monoclinic Zr₂AuGa₂ in C2/m
functional: DFT-r2SCAN
interband ε2 averaged over 800–2500 nm: 36